First-principles data

[Boltzmann equation in r2SCAN] CaSnTeO6 [P312]: coherence fraction κ_C/(κ_P + κ_C) at 300 K from r2SCAN BTE calculations = 1.41 %, anisotropy factor κ_lat(max)/κ_lat(min) at T = 300 K from the BTE with the r2SCAN meta-GGA = 2.41, 300 K lattice thermal conductivity (LTC) in the lowest-κ direction from r2SCAN Boltzmann transport calculations = 5.20 W m-1 K-1, mode-averaged phonon linewidth normalized by frequency at 300 K with the r2SCAN meta-GGA = 0.9 %, r2SCAN direction-averaged lattice thermal conductivity κ_L at 300 K = 10.1 W m-1 K-1
[r2SCAN+rVV10] LiTlPbCl6 [P-31c]: Pb-site V_zz = -0.80 ×10²¹ V/m², η_Q(Pb) = 0.00, Cl-site V_zz = 13.1 ×10²¹ V/m², η_Q(Cl) = 0.59, magnitude of the Cl quadrupole coupling constant = 25.9 MHz, highest pure quadrupole resonance frequency of chlorine = 13.7 MHz
[r2SCAN] InAlMoO6 [P42nm]: √⟨u²⟩ per Cartesian component for In at 0 K = 0.033 Å, √⟨u²⟩ per Cartesian component for Al at 0 K = 0.045 Å, √⟨u²⟩ per Cartesian component for Mo at 0 K = 0.030 Å, √⟨u²⟩ per Cartesian component for O at 0 K = 0.053 Å
[r2SCAN+rVV10] MgSb2F12 [C2]: first-neighbor distance r(Sb–F) = 1.85 Å, first-neighbor distance r(Mg–F) = 2.00 Å
[r2SCAN] InGa3N4 [R3m], +4.5% shear strain between [0001] and [1-100]: hole effective mass (harmonic mean over directions) = 0.418 mₑ, energy difference ΔE with respect to the unstrained lattice = 5.986 meV/atom, shear stress τ = 3.466 GPa
[r2SCAN+rVV10] Hg3Se2Cl2 [I213]: linear pressure coefficient of E_g = -20.5 meV/GPa, theoretical slope of E_g versus the natural logarithm of volume = 0.57 eV, theoretical direct-gap volume deformation potential a_V = -0.34 eV, hydrostatic bulk modulus = 27.7 GPa
[HSE06] Cs2TeO3 [P321]: theoretical lowest direct band-gap energy E_dir = 4.891 eV
[r2SCAN] V3Rh5Pd [P63/mcm]: plasma frequency ω_p = 2.92 eV, Fermi velocity v_F (rms) = 2.38 ×10⁵ m/s, ρλ = 16.0 ×10⁻¹⁶ Ω m², minimum plasma energy ħω_p = 2.63 eV, largest principal value of ω_p = 3.43 eV, ρ_0λ along the best axis = 11.4 ×10⁻¹⁶ Ω m²
[r2SCAN] BaSrPb2S4 [P2/m], on the lattice of BaSrPb2Se4: Voigt–Reuss–Hill shear modulus = 23.67 GPa, modulus of elasticity (Hill average) = 57.10 GPa, ν (Hill average) = 0.206, longitudinal acoustic velocity (polycrystalline average) = 3.570 km/s, aggregate shear-wave velocity V_S = 2.171 km/s
[r2SCAN] BaMnPdAs2 [I-4m2]: plasma frequency ω_p = 2.86 eV, Fermi velocity v_F (rms) = 3.94 ×10⁵ m/s, ρλ = 25.3 ×10⁻¹⁶ Ω m², minimum plasma energy ħω_p = 1.01 eV, largest principal value of ω_p = 3.43 eV, ρ_0λ along the best axis = 17.8 ×10⁻¹⁶ Ω m²
[r2SCAN+rVV10] BaAsSe3 [P21/c]: electron effective mass m_n* (density of states) = 5.6 mₑ, 300 K effective density of conduction-band states N_C = 3.3e+20 per cm³, energy separation to the next conduction band = 0.00 eV, hole effective mass = 1.7 mₑ, hole DOS effective mass = 3.6 mₑ, effective density of states in the valence band at 300 K = 1.7e+20 per cm³
[WC] YCo2SiAs [Fmm2]: net spin moment = 0.23 μB/atom